First-principles data

With PBEsol+SOC, we obtain for rhodium copper germanide (Rh2CuGe) (#225) a unit cell volume of 206.5 Å³ and a number of atoms in the cell of 16.

With PET-OMat-S+D3(BJ) (machine-learned potential), we obtain for Sb2GaP2As (Cm) a conventional cell volume (Z = 4) of 641.6 Å³.

With DFT (PBEsol), we obtain for mercury zinc selenide (HgZnSe2) (#156) a cell volume of 204.0 Å³ and a number of formula units Z of 2.

Calculations on AlB3As4 (#25) with GFN1-xTB (tight binding) (remark: doubtful: it relaxed to a cell whose proportions differ from the given one's by over 8%) yield a unit cell volume (8 atoms) of 141.5 Å³.

With RPBE, we obtain for rock-salt lead(II) selenide (#225) a unit cell volume (Z = 4) of 249.6 Å³.

Calculations on GST-225 (#8) with vdW-DF yield a volume of the conventional unit cell of 635.1 Å³ and a number of formula units Z of 2.

Calculations on C4H4N6S5 (#14) with r2SCAN+D3(BJ) yield a cell volume V of 940.1 Å³ and a number of atoms in the cell of 76.

With DFT (r2SCAN), we obtain for BeAl2Se4 (I-4) a cell volume of 313.9 Å³ and a number of atoms in the cell of 14.

With hybrid DFT (HSE06), we obtain for lead aluminum zirconium oxide (PbAl2ZrO6) (#155) a cell volume V (hexagonal axes, Z = 3) of 312.4 Å³.

Calculations on ScHf8TiN12 (P-1) with DFT (r2SCAN) yield a volume of the unit cell (22 atoms) of 271.3 Å³.

Calculations on rutile hafnia (#136) with MACE-MPA-0 (machine-learned potential) yield a unit cell volume (6 atoms) of 76.42 Å³ and a volume per atom of 12.74 Å³.

With PET-OMat-S (machine-learned potential), we obtain for Cu6In2SnSb (Pmm2) a unit cell volume of 177.2 Å³ and a number of atoms in the cell of 10.